Calculated properties

Calculations on the tetragonal PbTiO3(100)/antiferroelectric PbZrO3(100) interface with r2SCAN+rVV10 yield an interface separation energy of 1.08 J m-2, a shortest interatomic distance across the interface of 1.95 Å and an interfacial dipole of 0.606 eV. Calculations on the tetragonal ZnF2(100)/tetragonal InGaSb2(112) [zincblende (110)] interface with r2SCAN+rVV10 yield an interface separation energy of 0.577 J m-2, a shortest interatomic distance across the interface of 1.99 Å and an interfacial dipole of 0.783 eV. Calculations on the hexagonal CuScO2(11-22)/orthorhombic Sr2Nb2O7(010) interface with r2SCAN+rVV10 yield an interface separation energy of 1.04 J m-2, a shortest interatomic distance across the interface of 1.85 Å and an interfacial dipole of 0.427 eV. With r2SCAN+rVV10, we obtain for Fm-3m CsH(111) on Pnma InSbS3(001) an interface separation energy of 0.19 J m-2, a shortest interatomic distance across the interface of 3.70 Å and an interfacial dipole of -2.02 eV. With r2SCAN+rVV10, we obtain for a Na(110)/Ti-terminated Mn5Si3-type Ti5Si3(10−11) stack a work of interfacial separation per unit area of 1.15 J m-2, an adhesion energy Wad (capped at twice the metal's surface energy) of 0.53 J m-2, a contact angle of 0 ° and an interfacial separation of 2.17 Å. With r2SCAN+rVV10, we obtain for Fm-3m YN(100) on P-4m2 AlGaAs2(001) [zincblende (100)] an interface separation energy of 1.20 J m-2, a shortest interatomic distance across the interface of 1.94 Å and an interfacial dipole of -1.93 eV. With r2SCAN+rVV10, we obtain for the tetragonal CdZnTe2(100) [zincblende (110)]/cubic K2Pt(110) interface an interface separation energy of 0.83 J m-2, a shortest interatomic distance across the interface of 2.45 Å and an interfacial dipole of 2.21 eV. With r2SCAN+rVV10, we obtain for a Rh(001)/TaN-terminated ε-Fe2N-type Ta2N(11−21) stack (remark: this method failed its lab check) a work of interfacial separation per unit area of 5.63 J m-2, an adhesion energy Wad (capped at twice the metal's surface energy) of 5.63 J m-2 and a contact angle of 34 °.